r2SCAN+U gives triclinic Mo₂(PO₄)₃ in P1 a magnetic ordering (Curie) temperature of 55 K, a mean-field estimate of the ordering temperature of 74 K, a ΘCW of 62 K, a width of the magnon spectrum of 52 meV, a spin-wave exchange stiffness D of 115 meV Å² and an A_exch of 0.58 pJ/m. r2SCAN+U+rVV10 predicts that CdMnCl4 in R-3m has a magnetic ordering (Curie) temperature of 7.3 K, a mean-field estimate of the ordering temperature of 21 K, a ΘCW of 21 K and a width of the magnon spectrum of 3.4 meV. r2SCAN+U predicts that TiP3O9 in Cc has a magnetic ordering (Curie) temperature of 1.4 K, a mean-field estimate of the ordering temperature of 2.7 K, a ΘCW of 2.4 K, a width of the magnon spectrum of 3.1 meV, a spin-wave exchange stiffness D of 3.7 meV Å² and an A_exch of 0.01 pJ/m. DFT-r2SCAN predicts that tetragonal Sc₂ZrZn₅ in I4/mmm has a magnetic ordering (Curie) temperature of 65 K, a mean-field estimate of the ordering temperature of 84 K, a ΘCW of 84 K and a width of the magnon spectrum of 331 meV. r2SCAN+U gives monoclinic CsFeF₃ in C2/c a magnetic ordering (Curie) temperature of 48 K, a mean-field estimate of the ordering temperature of 78 K, a ΘCW of -67 K, a width of the magnon spectrum of 14 meV, a spin-wave exchange stiffness D of 66 meV Å² and an A_exch of 0.43 pJ/m. In experiments on CsFeF3 (6H, P63/mmc), the Curie-Weiss temperature is -100 K. In experiments on CsFeF3 (hexagonal, P63/mmc), the Curie temperature is 62 K (ferrimagnetic ordering). DFT-r2SCAN predicts that tetragonal YSc₂Al in P4/mmm has a magnetic ordering (Curie) temperature of 218 K, a mean-field estimate of the ordering temperature of 302 K, a ΘCW of 302 K and a width of the magnon spectrum of 466 meV. DFT-r2SCAN predicts that monoclinic KLiRu₂O₈ in C2/m has a magnetic ordering (Curie) temperature of 79 K, a mean-field estimate of the ordering temperature of 124 K, a ΘCW of 124 K and a width of the magnon spectrum of 102 meV. DFT-r2SCAN predicts that tetragonal VCoNi₂ in I4̄m2 has a magnetic ordering (Curie) temperature of 414 K, a mean-field estimate of the ordering temperature of 594 K, a ΘCW of -707 K and a width of the magnon spectrum of 475 meV.